First-principles data

| compound | space group | theory | result |
|---|---|---|---|
| Sr₂RhCdN | P4/mmm | DFT (PBEsol) | unit cell volume 110.7 Å³; number of atoms in the cell 5 |
| TiPtSi₂ | P2₁/m | WC | unit-cell volume (8 atoms) 124.1 Å³; volume per atom 15.52 Å³ |
| Ag₂LiRhH₆ | P3̄m1 | r2SCAN+D3(BJ)-ATM | cell volume V 117.9 Å³; number of formula units Z 1; volume per atom 11.79 Å³ |
| Ta₅Sn₂C₃ | R3̄m | PET-OMat-S (machine-learned potential) | volume of the conventional unit cell (hexagonal axes) 444.6 Å³; number of formula units Z 3 |